Calculations on Cs2BeTe2 (Ibam) with r²SCAN+rVV10 shifted to the HSE06 gap yield a static refractive index n(0) of 2.15, a clamped-ion dielectric permittivity ε(∞) of 4.62, a real part of the complex refractive index at 589 nm of 2.27, a Δn(λ → ∞) of 0.097, a birefringence (λ = 589 nm) of 0.121 and an Abbe number (νd) of 13.

With DFT (r2SCAN), we obtain for BaTiO₃ (C2/m, monoclinic) an E_hull of 118 meV/atom, an atomisation energy per atom of 6.34 eV atom⁻¹ and a density of 4.71 g cm⁻³. As measured, BaTiO3 (P4mm) has a density of 6.01 g/cm³ (ceramic, sintered, made by direct writing, near full density).

Calculations on SrGa₅(112̄0) surface (P6/mmm, hexagonal) (film 11.4 angstroms in thickness) with hybrid DFT (HSE06) (remark: doubtful: it includes the strain energy of another functional's geometry) yield a surface energy per unit area of 0.67 J/m^2.

With DFT (r2SCAN), we obtain for CaY₃CO₃ (Pm3̄m, cubic) a smallest eigenvalue of the plasma frequency tensor of 4.02 eV, an Ep,mid/Ep,max of the three principal plasma energies of 1, a flat-surface solar absorptance of 59 %, a light transmittance τv of a layer of thickness 200 nm under daylight illumination of 1 %, a plasmonic FOM (−Re ε/Im ε) at 555 nm of 0.00 and a 555 nm reflectivity of 20 %.

Calculations on Ti (Pm3̄n, cubic) with DFT-PBEsol yield a magnetic moment per atom of 0.37 μB/atom.

Calculations on La₂ZnIn₃ (Pmm2, orthorhombic) with DFT (r2SCAN) yield an average Bader volume of La of 25.3 Å^3, an average Bader volume of Zn of 23.2 Å^3 and an average Bader volume of In of 29.8 Å^3.

Calculations on RbLi₂BrCl₂ (Immm, orthorhombic) with DFT-PBEsol yield a formation energy per atom of -1.85 eV atom⁻¹.

Calculations on holes in the valence band of KHgSb (P6₃/mmc, hexagonal) with r²SCAN + spin-orbit coupling (remark: The undoped crystal's own electrons and holes change the coefficient by 10 μV/K or more up to 10¹⁸ per cm³ at 300 K, up to 10²⁰ at 600 K and up to 10²⁰ at 900 K, and the second set's often at heavier doping and lower temperature too. Those values, of which some even have their sign reversed, hang on the gap, and on giving electrons and holes the same relaxation time. r2SCAN usually makes a gap too narrow. HSE06 gives these bands a gap of 0.29 eV) yield a S (300 K, doping 1e+18 cm⁻³) of 120 μV/K, a S (300 K, doping 1e+19 cm⁻³) of 313 μV/K, a S (300 K, doping 1e+20 cm⁻³) of 132 μV/K and a S (300 K, doping 1e+21 cm⁻³) of 27 μV/K.

Calculations on triclinic LiVO(PO₄) with r²SCAN+U yield a compression modulus of 91 GPa.

With SevenNet-0 (machine-learned potential), we obtain for CePtSi (P63/mmc) (on the lattice of CeNiSi) a Hill-averaged shear modulus GH of 25.41 GPa, a VRH-averaged elastic modulus E of 72.66 GPa, an elastic constant C11 of 256.9 GPa, an elastic constant C12 of 230.9 GPa, an elastic constant C13 of 134.4 GPa and an elastic constant C33 of 162.8 GPa.

With DFT (r2SCAN), we obtain for AgAl₃ (Pmmn, orthorhombic) an elastic constant C11 of 161 GPa, an elastic constant C12 of 66.7 GPa, an elastic constant C13 of 63.7 GPa, an elastic constant C22 of 163 GPa, an elastic constant C23 of 64.8 GPa and an elastic constant C33 of 179 GPa.

Calculations on Hf2NbAg (P4/mmm) with DFT (r2SCAN) yield a width of the hyperbolic region of 0.00 eV and an average imaginary part of the interband relative permittivity (800–2500 nm) of 40.

Calculations on the XPS Pb 4f signal of PbSe₂ (I4/mcm, tetragonal) (reference: lead, in space group 225) with DFT (r2SCAN) yield a binding energy relative to the Fermi level of 137.59 eV, a BE shift of 0.69 eV, an initial-state contribution to the core-level shift of 0.14 eV and a final-state contribution to the core-level shift of 0.55 eV.

Calculations on NaBi3O4At2 (Amm2) with r²SCAN shifted to the HSE06 gap + spin-orbit coupling yield a refractive index n along [100] at λ = 589 nm of 2.98, a refractive index along the b axis at 589 nm of 3.00 and a RI at 589 nm (along c) of 2.87.

Calculations on BaFe₂O(BO₃)₂ (R32, rhombohedral) with r²SCAN+U and HSE06 yield a piezoelectric stress coefficient e33 maximized over crystal orientation of 0.29 C/m2, a longitudinal piezoelectric d constant maximised over direction of 4.6 pC/N, a maximum shear piezoelectric coefficient d of 20.6 pC/N, an absolute hydrostatic piezoelectric constant dh of 0.0 pC/N, an effective g33 along the optimum direction of 70.0 mV m/N and a highest thickness-shear piezoelectric coupling K² of 4.1 %.

Calculations on Ca₅P₈(010) surface (C2/m, monoclinic) (outermost layer Ca, subsurface Ca and 2 P, from the bulk band edges) with DFT (r2SCAN) yield a surface electron affinity χ of 2.21 eV.

Calculations on the 121Sb Mössbauer spectrum of Cs₅AgSb₂ (R3̄m, rhombohedral) with r²SCAN+rVV10 yield a δ(Sb) relative to InSb of 0.87 mm/s, a Mössbauer quadrupole coupling of antimony of -3.49 mm/s, a main component Vzz of the EFG tensor at Sb of 7.95 ×10²¹ V/m² and an asymmetry parameter of the electric field gradient at Sb of 0.00.

With r²SCAN+rVV10, we obtain for Rb₂Cu₂PdBr₆ (C2/m, monoclinic) a me* of 2.30 m_e.

Calculations on TiNbCAs (P6₃mc, hexagonal) with DFT (r2SCAN) yield a Fermi-level density of states of 0.21 per eV per atom.

With DFT (r2SCAN), we obtain for Mn2NiCu (I4/mmm) a formation energy per atom of -0.14 eV atom⁻¹.

With DFT-PBEsol, we obtain for Li₂ZnSnSe₂Te₂ (C2, monoclinic) a lowest ω_opt(Γ) (< 0 if imaginary) of 51.19 cm⁻¹.

Calculations on CaSnSeO₆ (P312, trigonal) with GW (G₀W₀@HSE06) yield a theoretical bandgap of 5.24 eV.

Calculations on GeAs2O7 (P63/m) (on the lattice of SiAs2O7) with HSE06+BSE yield an exciton binding energy (lowest direct state) of 0.666 eV and a 589 nm refractive index with excitonic contributions included of 1.829.

Calculations on MoIr₂Al₈ (Immm, orthorhombic) with DFT (r2SCAN) yield an absorption cross section per unit volume of a small sphere in water from 400 to 700 nm of 8.3 μm²/μm³ and an absorption cross section per unit volume of a small sphere in water from 700 to 1350 nm of 4.4 μm²/μm³.

Calculations on Ba₃MgMo₂O₉ (C2, monoclinic) with r²SCAN+U (remark: without LO-TO splitting) yield a highest Γ-point phonon frequency of 777 cm⁻¹.

Calculations on MgMnV₄O₁₂ (C2, monoclinic) with r²SCAN+U yield an E_hull of 0.0 meV/atom and a density of 3.18 g cm⁻³.

With DFT (r2SCAN), we obtain for CoNi2 (Immm) an intensity reflection coefficient at 450 nm of 67 %, an intensity reflection coefficient at 550 nm of 64 %, an intensity reflection coefficient at 633 nm of 66 % and an intensity reflection coefficient at 650 nm of 66 %.

With DFT-PBEsol, we obtain for LaY₅Mo₂O₁₂ (P1, triclinic) a highest phonon frequency at q = 0 for the cell used in the calculation of 606.2 cm⁻¹, a max. atomic spin moment ms of 1.834 Bohr magnetons and a mixing enthalpy with respect to R3̄ Y₃MoO₆ and R3̄ La₃MoO₆ of 5.885 meV/atom.

Calculations on LiMo2SbO8 (C2/c) with DFT (r2SCAN) yield an E_hull of 6 meV/atom, an atomisation energy per atom of 5.20 eV atom⁻¹, a density of 5.09 g cm⁻³ and a ΔHf (incl. SOC) of -2.017 eV atom⁻¹.

With DFT (r2SCAN), we obtain for Zr₂MnIn (Pmma, orthorhombic) an average Bader volume of Zr of 18.2 Å^3, an average Bader volume of Mn of 19.8 Å^3 and an average Bader volume of In of 26.6 Å^3.

Calculations on CaCo5O10 (P-1) with r²SCAN+U yield a formation energy per atom of -1.33 eV atom⁻¹.

Calculations on a-Co₅₆P₂₁Zr₁₂B₁₁ with DFT (r2SCAN) (remark: a learned potential made the glass) yield a density of 7.323 g cm⁻³ and a ΔE_form of -0.356 eV atom⁻¹.